Computed values

Q: What does r²SCAN with HSE06 band edges give for Si on Ga's site in β-Ga2Se3 (Cc) (site 4a at 0 0.09 0, in the growth that favours it most) (remark: further charges may be stable)?
A: The ΔEf(q = +1) with the Fermi energy at the VBM is -0.44 eV and the ΔEf(q = -1) with the Fermi energy at the VBM is 3.13 eV.

Q: What does LDA give for V4GaPb (P4/mmm)?
A: The average volume per atom is 14.5 Å³ per atom.

Q: What does HSE06 give for PbSiO4 (P222_1, #17)?
A: The computed band gap Eg is 3.04 eV.

Task: estimate the r²SCAN result for SrAgGaAl2 (Imm2, #44).
Answer: Drude plasma energy ħΩ_p 5.25 eV, root mean square (RMS) electron velocity on the Fermi surface 8.27 ×10⁵ m/s, ρλ 15.1 ×10⁻¹⁶ Ω m², smallest principal plasma frequency 5.01 eV, maximum plasma energy ħω_p 5.55 eV and ρ0λ along the best axis 13.5 ×10⁻¹⁶ Ω m²